Computed values

When Sc₄SSeTe₄ [Cm] is calculated with DD-RSH-CAM, the theoretical band gap is 1.35 eV.